Formula & Theory & Result \\
\hline
MgAu(110) on top of AlGaN$_{2}$(010) [wurtzite (10-10)], fit 2 & r2SCAN+rVV10 & shortest distance across 2.11 Å; interface dipole -0.689 eV \\
MoC(10$\bar{1}$0) on top of ZnSb$_{2}$O$_{6}$(100) & r2SCAN+rVV10 & shortest distance across 1.28 Å; interface dipole -1.09 eV \\
FeNi$_{3}$(110) on top of PbS(110) & r2SCAN+rVV10 & shortest distance across 2.18 Å \\
InGaO$_{3}$(0001) on top of Si$_{2}$N$_{2}$O(100) & r2SCAN+rVV10 & shortest distance across 1.69 Å \\